First-principles data

With PET-OMat-S (machine-learned potential), we obtain for LaCo2Al2B (space group P4/mmm) a bulk modulus of 107 GPa. Calculations on Ca2CuAlO5 (space group Ima2) (at 300 K) with DFT-r2SCAN yield a lattice thermal conductivity within one 100 nm grain (a) of 2.6 W/(m K), a lattice thermal conductivity within one 100 nm grain (b) of 3.6 W/(m K) and a lattice thermal conductivity within one 100 nm grain (c) of 3.9 W/(m K). Calculations on V11Fe (space group Immm) with DFT-r2SCAN yield an elastic Debye temperature of 353.7 K. Calculations on chalcopyrite ZnGeSb2 (space group I-42d) (-3% (001) biaxial strain) with DFT-PBEsol (remark: without LO-TO splitting) yield a highest zone-center phonon frequency of 228 cm⁻¹. Calculations on Y3Au4Al2 (space group Amm2) with DFT-r2SCAN yield a colour CIELAB (L*) of 78, a colour CIELAB (a*) of 1, a colour CIELAB (b*) of 1 and a colour CIELAB (C*) of 1. With DFT-r2SCAN, we obtain for CaMg6Al (space group Amm2) a states at the Fermi level per eV per atom of its element (Ca 3d) of 0.86 and a states at the Fermi level per eV per atom of its element (Al 3p) of 0.60. With r2SCAN+rVV10, we obtain for Bi2AsSe (space group R-3m) a volume of 27.1 Å³ per atom. With r2SCAN + SOC, we obtain for ordered Ba1.5Sr0.5MgTeO6 (space group R3m) a valence spin splitting of 0.00 meV and a conduction spin splitting of 0.00 meV. With DFT-r2SCAN, we obtain for Y2Cu2Ag (space group Cmmm) a wavelength (dip in reflectance) of 430 nm and a reflectance (dip in reflectance) of 39 %. Calculations on CsAg2CeCl6 (space group R-3) with r2SCAN+U shifted to the HSE06 gap yield a refractive index at long wavelengths of 1.62, an electronic permittivity of 2.61, a refractive index at 589 nm of 1.63, a birefringence at long wavelengths of 0.018, a birefringence at 589 nm of 0.020 and a Abbe number of 51. Calculations on SrMgIn6 (space group Amm2) with DFT-r2SCAN yield a colour CIELAB (L*) of 89, a colour CIELAB (a*) of 1, a colour CIELAB (b*) of 1 and a colour CIELAB (C*) of 1. With DFT-r2SCAN, we obtain for Pd3PtAu6 (space group P21/m) a plasma frequency of 5.70 eV, a rms Fermi velocity of 7.34 ×10⁵ m/s, a resistivity times mean free path of 12.0 ×10⁻¹⁶ Ω m², a lowest plasma frequency of 5.60 eV, a highest plasma frequency of 5.79 eV and a resistivity times mean free path along best axis of 11.6 ×10⁻¹⁶ Ω m². Calculations on Co8Si (space group I4/mmm) with DFT-r2SCAN yield a net magnetic moment of 1.54 μB per atom. With DFT-r2SCAN, we obtain for Sr(NH2)2 (space group I41/amd) a quadrupole coupling size (N) of 3.83 MHz, a highest NQR line (N) of 3.63 MHz, a field gradient Vzz (H) of 3.80 ×10²¹ V/m², a field gradient's asymmetry (H) of 0.09, a quadrupole coupling size (H) of 0.262 MHz and a highest NQR line (H) of 0.203 MHz. With DFT-r2SCAN, we obtain for a (110) slab of Ba2LaRhO6 (space group Fm-3m) (t_film = 6.0 Å) a surface energy of 1.02 J/m². Calculations on Ca2CoRh2Ir2B4 (space group Fmmm) with DFT-r2SCAN yield a permittivity at 633 nm (ε1) of 3.5 and a permittivity at 633 nm (ε2) of 20.